Simulation summary

HSE06 gives MgMnCr2Se6 [No. 146] a calculated E_g (one spin channel) of 2.22 eV.
HSE06 predicts that Ag2NbF8 [C2/m] has a calculated E_g (one spin channel) of 4.26 eV.
HSE06 predicts that CeCu3Mn4O12 [Im-3] has a calculated E_g (one spin channel) of 2.40 eV.
HSE06 predicts that UHO [No. 216] has a calculated E_g (one spin channel) of 5.10 eV.
HSE06 predicts that SrAg2AuBr8 [No. 10] has a calculated E_g (one spin channel) of 0.80 eV.
HSE06 gives Li2PaPuSe4 [No. 10] a calculated E_g (one spin channel) of 2.68 eV.
HSE06 predicts that Sc2HBr3 [No. 12] has a calculated E_g (one spin channel) of 1.55 eV.
HSE06 predicts that Ba4InPu3O12 [Im-3m] has a calculated E_g (one spin channel) of 5.36 eV.
HSE06 predicts that Li2CaLuF8 [No. 82] has a calculated E_g (one spin channel) of 10.61 eV.
HSE06 gives LiEu4Ti3O12 [P-1] a calculated E_g (one spin channel) of 3.70 eV.
HSE06 predicts that Na3Mn3VSe8 [R-3m] has a calculated E_g (one spin channel) of 2.31 eV.
HSE06 gives Ag2InF6 [No. 136] a calculated E_g (one spin channel) of 4.11 eV.
HSE06 predicts that AgZn2MnS4 [No. 121] has a calculated E_g (one spin channel) of 3.57 eV.
HSE06 gives Cs2Np2PuTe6 [No. 12] a calculated E_g (one spin channel) of 2.64 eV.
HSE06 gives CsNa4Ag3F12 [Im-3] a calculated E_g (one spin channel) of 3.98 eV.
HSE06 gives Sr3Mn2MoO9 [P-3m1] a calculated E_g (one spin channel) of 3.02 eV.
HSE06 predicts that Ag2CrH2F8 [No. 12] has a calculated E_g (one spin channel) of 6.15 eV.
HSE06 gives Sr5Si3F [No. 140] a calculated E_g (one spin channel) of 1.31 eV.
HSE06 predicts that SrAg3Co4O12 [No. 204] has a calculated E_g (one spin channel) of 2.68 eV.
HSE06 gives AgMn3(CO3)4 [R32] a calculated E_g (one spin channel) of 5.29 eV.
HSE06 gives Sr2HfNbO6 [No. 225] a calculated E_g (one spin channel) of 4.62 eV.
HSE06 predicts that Fr3RbHg2F9 [No. 164] has a calculated E_g (one spin channel) of 4.32 eV.
HSE06 gives CuCoMn4S8 [No. 216] a calculated E_g (one spin channel) of 1.82 eV.